* Ag1 Ba2 In3 Zn4 (space group P-4m2, No. 115): r2SCAN imaginary part of the interband dielectric function at 3 eV 10, imaginary part of the interband dielectric function at 5 eV 4.6
* La3 Se6 Y2 (space group R-3m, No. 166): r2SCAN+rVV10 single-crystal elastic constant C11 87.6 GPa, single-crystal elastic constant C12 26.4 GPa, single-crystal elastic constant C13 28.4 GPa, single-crystal elastic constant C33 53.6 GPa
* Ru(0001) on top of LaAlO3(11−20): r2SCAN+rVV10 with HSE06 band edges Schottky barrier to the conduction band 1.79 eV
* O8 Sr1 Te3 (space group P4_2/m, No. 84): r2SCAN shear modulus G 29.9 GPa, tensile modulus 81.4 GPa, Poisson's ratio 0.36, density 6.21 g/cm³, bulk modulus 93.2 GPa, universal anisotropy index A^U 12
* K2 O12 P4 Zn1 (space group Cc, No. 9): r2SCAN refractive index nb (E ∥ b) 1.557, refractive index n for polarisation along θ = 72° from z, φ = 180° from x 1.565, refractive index n for polarisation along θ = 18° from z, φ = 0° from x 1.567
* LaCu2Si2 (space group I4/mmm), neutral Si vacancy, Si-rich: r2SCAN energy of formation with atoms fixed at their unrelaxed positions 2.52 eV, net magnetic moment change Δμ 0.0 μ_B
* Be1 Cd2 S2 Se2 Zn1 (space group Pm, No. 6): PBEsol incompressibility 65 GPa
* Ca3 In1 Zn1 (space group Cmcm, No. 63): r2SCAN incompressibility 29 GPa
* Bi2 Ca1 O6 Pd1 (space group R3, No. 146): WC enthalpy of formation -1.43 eV per atom
* C2 Cr2 La2 N1 (space group C2/m, No. 12): r2SCAN net magnetization 0.00 μB per atom
* Ba3 Fe1 S6 U1 (space group R-3c, No. 167): r2SCAN+rVV10 net magnetization 0.00 μB per atom
* Mg1 O12 Sr4 V3 (space group I4/mmm, No. 139): HSE06 computed electronic band gap 1.87 eV